1. Mg3RuW4O16 [P2/c, No. 13]: r2SCAN+U net magnetic moment per formula unit 0.00 μB
2. RbNbO2Br2 [Amm2, No. 38]: r²SCAN net magnetic moment per formula unit 0.00 μB